Computed values

| crystal | space group | theory | result |
|---|---|---|---|
| Cs2TlF3 | P-3m1 | HSE06 | unit cell volume 156.5 Å³; number of formula units Z 1 |
| InSi₂SbO₈ | I4̄m2, tetragonal | PET-MAD-S 1.6 (machine-learned potential) | unit cell volume (24 atoms) 256.8 Å³ |
| Ag₂HgSnS₃Se | Cm, monoclinic | vdW-DF3-opt1 | conventional cell volume (Z = 2) 399.6 Å³ |
| Sr₂Pt₂Al₃ | C2/m, monoclinic | PBEsol | unit cell volume 303.9 Å³; number of atoms in the cell 14; volume per atom 21.71 Å³ |